First-principles data

Na2CuBe3As3 (space group Imm2) | r2SCAN+rVV10 | magnetic moment per formula unit: 0.00 μB
YSc2Ga (space group Cmcm) | r2SCAN meta-GGA | total spin moment: 2.19 μB per formula unit
SrB6O10 (space group Cc) | r2SCAN+rVV10 | total magnetic moment per formula unit: 0.00 μB
CrOF3 (space group P41) | r2SCAN+U+rVV10 | total spin moment per formula unit: 1.0 μB
ZnPtCoTi (space group F-43m) | r2SCAN+SOC (remark: not the ground state) | magnetic moment: 1.04 μB/formula unit
Hf7Ge16SiO48 (space group P2) | HSE06 hybrid DFT | total spin moment: 0.00 μB/formula unit
Zn11La3 (space group Immm) | DFT (PBE) | total spin moment: 0.00 μB/formula unit
Al3Mn4Ti2 (space group P-3m1) | r2SCAN meta-GGA | net magnetic moment: 0.00 μB per formula unit
Al4SnFe5 (space group P4/mmm) | DFT (PBEsol) (remark: another spin order may be lower) | total magnetic moment per formula unit: 2.62 μB
Nd2Ti2O5S2 (space group I4/mmm) | r2SCAN+rVV10 (remark: 4f moments left out) | total magnetic moment per formula unit: 0.00 μB
spinel V2CuS4 | MS2 | total magnetic moment: 1.91 μB per formula unit
Cs2CaSnH6 (space group Amm2) | r2SCAN meta-GGA | magnetic moment per formula unit: 0.00 μB
Co3PtH (space group Pm-3m) | r2SCAN meta-GGA | magnetic moment: 5.56 μB per formula unit
Fe2WB4 (space group Immm) | r2SCAN meta-GGA | magnetic moment: 0.00 μB/formula unit
Al4MoTi4 (space group P4/mmm) | r2SCAN meta-GGA | net magnetic moment: 0.00 μB per formula unit
GdNbO4 (gadolinium orthoniobate) (space group C2/c) | PBEsol+U (remark: other calculations of this phase find no net moment) | total spin moment: 7.00 μB/formula unit